crystal	symmetry	method	volume of the unit cell (Z = 1) [Å³]
Ag3HgLi12	Pm-3m	PW91	263.3